K₂HgTe (Fm3̄m, cubic) by an optimally tuned hybrid (PBE-based) => tuned share of exact exchange at short range 32.3 %, spread of the Wannier function that it's tuned on 4.69 Å²